DFT results

hexagonal ZrO [P-62m] / r2SCAN / lattice parameter a: 5.286 angstrom / unit-cell edge length c: 3.195 angstrom / calculated density: 6.910 g/cm³ / average nearest-neighbor distance: 2.185 angstrom
BaUS3 [Imma] / r²SCAN+rVV10 / VB effective density of states at room temperature: 1.9e+20 cm^-3 / separation of the two highest valence bands in the VBM spin channel: 0.00 eV / energy offset to the valence-band maximum of the other spin channel: 1.47 eV
TaIrGe [F-43m], +2% biaxial strain in the (110) plane / PBEsol / min. optical phonon freq. at Γ (imag. as negative): 169.3 1/cm / average electronic part of the relative permittivity: 18.82 / directionally averaged long-wavelength refractive index: 4.338
CaPb2Br6 [C2/m], 2D form, 1 layer / rVV10 / cleavage energy: 0.25 J/m²
RbBi5Te8 [C2/m], missing Te atom, site 4i at 0.07 0 0.67 / DD-RSH-CAM (remark: further charges may be stable) / E(2+/0) - E_VBM: 0.70 eV / E_CBM - E(2+/0): 0.42 eV
MgPd3Ni2 [P-3m1] / PBEsol+DMFT / largest long-lived d-shell local moment in the paramagnetic state: 0.849 μ_B / highest instantaneous on-site magnetic moment of the d electrons: 1.039 μ_B
Pd2Te3 [Pmmn] / r²SCAN+rVV10 / calculated energy gap: 0.31 eV
In2SnTe [I-42d] / r²SCAN+rVV10 / Pugh's ductility index (B/G): 2.30 / longitudinal sound velocity: 3.33 km/s / shear-wave speed c_s: 1.75 km/s / average elastic wave velocity v_m: 1.96 km/s / Debye characteristic temperature: 177 K / theoretical minimum κ_L: 0.35 W/m-K
ordered Sr0.5Ca0.5O [I41/amd] / r2SCAN / mean atomic volume: 15.5 A^3/atom
Li2O [Fddd] / HSE06 / calculated direct band gap: 5.52 eV
BaZn2 [C2/m] / r2SCAN / 450 nm reflectance: 56 % / 550 nm reflectance: 51 % / 633 nm reflectance: 52 % / 650 nm reflectance: 53 %
MnPd2Pt [P4/mmm] / r2SCAN / density of states N(E) averaged over approximately E_F ± 0.2 eV: 0.799 states/eV per atom / average band velocity magnitude at E_F: 4.199 10⁵ m/s / spin polarization ratio near the Fermi energy: -19.18 % / maximum site-projected spin moment: 4.218 μ_B
a-Si0.71B0.2Al0.09O1.349N0.337 / r²SCAN+rVV10 (remark: a learned potential made the glass) / mass density (ρ): 2.340 g/cm³ / Young's modulus: 86.150 GPa / average cation CN: 3.783 / mean bond length ⟨d⟩: 1.624 angstrom / energy of formation ΔE_f: -2.447 eV per atom
C22H24Eu2O16 [P-1] / r²SCAN+rVV10 / europium 5d occupation number per atom: 1.1 / mean energy of the filled europium 5d states measured from the valence band edge: -3.86 eV / europium 4f occupation number per atom: 6.2 / mean energy of the filled europium 4f states measured from the valence band edge: -1.01 eV / hydrogen 1s occupation number per atom: 0.6 / mean energy of the filled hydrogen 1s states measured from the valence band edge: -5.25 eV
cubic CaO(100) covered by trigonal MgBr2(0001) / r²SCAN+rVV10 with HSE06 band edges / valence band offset E_v(MgBr2) − E_v(CaO): -2.97 eV / conduction band offset E_c(MgBr2) − E_c(CaO): -2.82 eV
pyrite-type ZnSe2, free holes / HSE06 + spin-orbit coupling / maximum power factor divided by relaxation time at room temperature: 17 ×10¹⁰ W/(m K² s) / maximum power factor divided by relaxation time at 600 K: 43 ×10¹⁰ W/(m K² s) / maximum power factor divided by relaxation time at 900 K: 68 ×10¹⁰ W/(m K² s)